{"formula": "PbCrO(BO3)", "sg": "Pnma", "xc": "r2SCAN+U", "Pugh's ratio B/G": 1.77, "longitudinal sound velocity [km s⁻¹]": 4.85, "transverse acoustic velocity [km s⁻¹]": 2.75, "mean acoustic wave velocity [km s⁻¹]": 3.06, "Debye temperature θD [K]": 396, "theoretical minimum κL [W/mK]": 1.1}
{"formula": "NH₄Ni(HCO₂)Cl₂", "sg": "C2/c", "xc": "r2SCAN+U+rVV10", "Pugh's ratio B/G": 2.56, "longitudinal sound velocity [km s⁻¹]": 4.21, "transverse acoustic velocity [km s⁻¹]": 2.13, "mean acoustic wave velocity [km s⁻¹]": 2.39, "Debye temperature θD [K]": 317, "theoretical minimum κL [W/mK]": 0.94}
{"formula": "HfCoB4", "sg": "Cmmm", "xc": "r2SCAN meta-GGA", "remark": "metallic, and in good metals electrons carry most of the heat", "Pugh's ratio B/G": 1.42, "longitudinal sound velocity [km s⁻¹]": 7.39, "transverse acoustic velocity [km s⁻¹]": 4.45, "mean acoustic wave velocity [km s⁻¹]": 4.92, "Debye temperature θD [K]": 716, "theoretical minimum κL [W/mK]": 2.2}
{"formula": "C₃H₈CaNO₇P", "sg": "P2₁", "xc": "r2SCAN+rVV10", "Pugh's ratio B/G": 1.71, "longitudinal sound velocity [km s⁻¹]": 5.63, "transverse acoustic velocity [km s⁻¹]": 3.23, "mean acoustic wave velocity [km s⁻¹]": 3.59, "Debye temperature θD [K]": 514, "theoretical minimum κL [W/mK]": 1.6}
{"formula": "CuCoP₂O₇", "sg": "P1", "xc": "r2SCAN+U", "Pugh's ratio B/G": 2.60, "longitudinal sound velocity [km s⁻¹]": 6.05, "transverse acoustic velocity [km s⁻¹]": 3.05, "mean acoustic wave velocity [km s⁻¹]": 3.42, "Debye temperature θD [K]": 459, "theoretical minimum κL [W/mK]": 1.4}
{"formula": "Ti₂Co₄GaAl", "sg": "P4/mmm", "xc": "r2SCAN meta-GGA", "remark": "metallic, and in good metals electrons carry most of the heat", "Pugh's ratio B/G": 1.49, "longitudinal sound velocity [km s⁻¹]": 6.77, "transverse acoustic velocity [km s⁻¹]": 4.03, "mean acoustic wave velocity [km s⁻¹]": 4.46, "Debye temperature θD [K]": 575, "theoretical minimum κL [W/mK]": 1.5}
{"formula": "CaYAuTe₃", "sg": "P2₁/m", "xc": "r2SCAN+rVV10", "Pugh's ratio B/G": 2.11, "longitudinal sound velocity [km s⁻¹]": 3.22, "transverse acoustic velocity [km s⁻¹]": 1.74, "mean acoustic wave velocity [km s⁻¹]": 1.94, "Debye temperature θD [K]": 187, "theoretical minimum κL [W/mK]": 0.39}
{"formula": "BaPt₅Ga₂", "sg": "Immm", "xc": "r2SCAN meta-GGA", "remark": "metallic, and in good metals electrons carry most of the heat", "Pugh's ratio B/G": 2.60, "longitudinal sound velocity [km s⁻¹]": 3.85, "transverse acoustic velocity [km s⁻¹]": 1.94, "mean acoustic wave velocity [km s⁻¹]": 2.18, "Debye temperature θD [K]": 246, "theoretical minimum κL [W/mK]": 0.62}
{"formula": "LaY3S4", "sg": "Cmmm", "xc": "r2SCAN meta-GGA", "remark": "metallic, and in good metals electrons carry most of the heat", "Pugh's ratio B/G": 2.13, "longitudinal sound velocity [km s⁻¹]": 5.57, "transverse acoustic velocity [km s⁻¹]": 3.00, "mean acoustic wave velocity [km s⁻¹]": 3.35, "Debye temperature θD [K]": 354, "theoretical minimum κL [W/mK]": 0.81}
{"formula": "PdRe₂O₈", "sg": "P3̄", "xc": "r2SCAN+rVV10", "Pugh's ratio B/G": 1.61, "longitudinal sound velocity [km s⁻¹]": 2.55, "transverse acoustic velocity [km s⁻¹]": 1.49, "mean acoustic wave velocity [km s⁻¹]": 1.65, "Debye temperature θD [K]": 195, "theoretical minimum κL [W/mK]": 0.49}
{"formula": "C₁₂H₁₂Ho₂N₂O₁₆", "sg": "P1̄", "xc": "r2SCAN+rVV10", "Pugh's ratio B/G": 2.10, "longitudinal sound velocity [km s⁻¹]": 4.41, "transverse acoustic velocity [km s⁻¹]": 2.38, "mean acoustic wave velocity [km s⁻¹]": 2.66, "Debye temperature θD [K]": 372, "theoretical minimum κL [W/mK]": 1.1}
{"formula": "Y₄SnPS₂", "sg": "P2/m", "xc": "r2SCAN meta-GGA", "remark": "metallic, and in good metals electrons carry most of the heat", "Pugh's ratio B/G": 1.56, "longitudinal sound velocity [km s⁻¹]": 5.40, "transverse acoustic velocity [km s⁻¹]": 3.17, "mean acoustic wave velocity [km s⁻¹]": 3.52, "Debye temperature θD [K]": 363, "theoretical minimum κL [W/mK]": 0.79}
{"formula": "InTiNbO6", "sg": "P-31c", "xc": "r2SCAN meta-GGA", "Pugh's ratio B/G": 2.14, "longitudinal sound velocity [km s⁻¹]": 7.30, "transverse acoustic velocity [km s⁻¹]": 3.92, "mean acoustic wave velocity [km s⁻¹]": 4.37, "Debye temperature θD [K]": 575, "theoretical minimum κL [W/mK]": 1.6}
{"formula": "NbP₂Se₆", "sg": "P1", "xc": "r2SCAN+rVV10", "Pugh's ratio B/G": 1.40, "longitudinal sound velocity [km s⁻¹]": 2.96, "transverse acoustic velocity [km s⁻¹]": 1.79, "mean acoustic wave velocity [km s⁻¹]": 1.98, "Debye temperature θD [K]": 199, "theoretical minimum κL [W/mK]": 0.42}
{"formula": "MgAg₂Au₈", "sg": "C2/m", "xc": "r2SCAN meta-GGA", "remark": "metallic, and in good metals electrons carry most of the heat", "Pugh's ratio B/G": 4.44, "longitudinal sound velocity [km s⁻¹]": 3.33, "transverse acoustic velocity [km s⁻¹]": 1.39, "mean acoustic wave velocity [km s⁻¹]": 1.57, "Debye temperature θD [K]": 180, "theoretical minimum κL [W/mK]": 0.51}
{"formula": "Sr₃SbAs₂", "sg": "P6̄2m", "xc": "r2SCAN+rVV10", "Pugh's ratio B/G": 1.74, "longitudinal sound velocity [km s⁻¹]": 4.00, "transverse acoustic velocity [km s⁻¹]": 2.28, "mean acoustic wave velocity [km s⁻¹]": 2.54, "Debye temperature θD [K]": 236, "theoretical minimum κL [W/mK]": 0.47}
{"formula": "La4CuSi3", "sg": "Pmm2", "xc": "r2SCAN meta-GGA", "remark": "metallic, and in good metals electrons carry most of the heat", "Pugh's ratio B/G": 1.88, "longitudinal sound velocity [km s⁻¹]": 4.26, "transverse acoustic velocity [km s⁻¹]": 2.37, "mean acoustic wave velocity [km s⁻¹]": 2.64, "Debye temperature θD [K]": 266, "theoretical minimum κL [W/mK]": 0.57}
{"formula": "VPd6Au", "sg": "P4/mmm", "xc": "r2SCAN meta-GGA", "remark": "metallic, and in good metals electrons carry most of the heat", "Pugh's ratio B/G": 3.24, "longitudinal sound velocity [km s⁻¹]": 4.57, "transverse acoustic velocity [km s⁻¹]": 2.14, "mean acoustic wave velocity [km s⁻¹]": 2.41, "Debye temperature θD [K]": 291, "theoretical minimum κL [W/mK]": 0.81}
{"formula": "MnPt6Zn5", "sg": "Cmmm", "xc": "r2SCAN meta-GGA", "remark": "metallic, and in good metals electrons carry most of the heat", "Pugh's ratio B/G": 2.72, "longitudinal sound velocity [km s⁻¹]": 4.37, "transverse acoustic velocity [km s⁻¹]": 2.17, "mean acoustic wave velocity [km s⁻¹]": 2.44, "Debye temperature θD [K]": 299, "theoretical minimum κL [W/mK]": 0.82}
{"formula": "C₄H₁₄O₆P₂Sn", "sg": "P2₁/c", "xc": "r2SCAN+rVV10", "Pugh's ratio B/G": 1.51, "longitudinal sound velocity [km s⁻¹]": 3.41, "transverse acoustic velocity [km s⁻¹]": 2.02, "mean acoustic wave velocity [km s⁻¹]": 2.24, "Debye temperature θD [K]": 314, "theoretical minimum κL [W/mK]": 0.92}
{"formula": "Hf2CuAl3", "sg": "R-3m", "xc": "r2SCAN meta-GGA", "remark": "metallic, and in good metals electrons carry most of the heat", "Pugh's ratio B/G": 1.39, "longitudinal sound velocity [km s⁻¹]": 5.58, "transverse acoustic velocity [km s⁻¹]": 3.39, "mean acoustic wave velocity [km s⁻¹]": 3.74, "Debye temperature θD [K]": 438, "theoretical minimum κL [W/mK]": 1.1}
{"formula": "Ti₂S₃", "sg": "P2₁/m", "xc": "r2SCAN meta-GGA", "remark": "metallic, and in good metals electrons carry most of the heat", "Pugh's ratio B/G": 1.52, "longitudinal sound velocity [km s⁻¹]": 6.20, "transverse acoustic velocity [km s⁻¹]": 3.67, "mean acoustic wave velocity [km s⁻¹]": 4.07, "Debye temperature θD [K]": 463, "theoretical minimum κL [W/mK]": 1.1}
{"formula": "Sr2Zn2Sb3", "sg": "C2/m", "xc": "r2SCAN+rVV10", "Pugh's ratio B/G": 1.65, "longitudinal sound velocity [km s⁻¹]": 3.81, "transverse acoustic velocity [km s⁻¹]": 2.21, "mean acoustic wave velocity [km s⁻¹]": 2.45, "Debye temperature θD [K]": 239, "theoretical minimum κL [W/mK]": 0.49}
{"formula": "Y₅PtBi₂", "sg": "Pnma", "xc": "r2SCAN+rVV10", "remark": "metallic, and in good metals electrons carry most of the heat", "Pugh's ratio B/G": 1.82, "longitudinal sound velocity [km s⁻¹]": 3.78, "transverse acoustic velocity [km s⁻¹]": 2.13, "mean acoustic wave velocity [km s⁻¹]": 2.37, "Debye temperature θD [K]": 232, "theoretical minimum κL [W/mK]": 0.48}